DFT results

Rb2AuCl in Cmcm | r²SCAN+rVV10 | electron effective mass along a 0.30 m0 | electron effective mass m_e* along the c direction 0.51 m0
orthorhombic W2FeB2 in Immm | r²SCAN | reflectance at 450 nm 50 % | reflectance at 550 nm 57 % | reflectance at 633 nm 58 % | reflectance at 650 nm 59 %
Rb3Au7 in Cmmm | HSE06 + spin-orbit coupling | undoped Seebeck coefficient α at 300 K (scattering rate ∝ DOS) -5 uV/K | undoped Seebeck coefficient α at 600 K (scattering rate ∝ DOS) -6 uV/K | undoped Seebeck coefficient α at 900 K (scattering rate ∝ DOS) -3 uV/K
Ta(110)/LiYF4(112) stack | r²SCAN+rVV10 with HSE06 band edges | n-type SBH 3.54 eV